Simulation summary

When Zr2RuGe (zirconium ruthenium germanide) (P2_1/m) is calculated with r2SCAN, the lowest Γ-point phonon frequency excluding acoustic modes (imaginary reported as negative) is 88.61 cm⁻¹.